SrAg₂Ge₂ (strontium silver germanide) in I4/mmm, tetragonal; r²SCAN; cell volume: 215.1 Å³; number of formula units Z: 2
Sc₂O (scandium oxide) in P6₃mc, hexagonal; PBEsol; unit cell volume: 90.98 Å³; number of atoms in the cell: 6; volume per atom: 15.16 Å³
Lu₂CuFeO₅ (lutetium copper iron oxide) in P31m, trigonal; r2SCAN+U; volume of the conventional unit cell: 354.8 Å³; number of atoms in the cell: 27
KReCl₆ (potassium rhenium chloride) in Fm3̄m, cubic; SevenNet-0 (machine-learned potential); unit-cell volume: 1350 Å³; number of atoms in the cell: 32; volume per atom: 42.18 Å³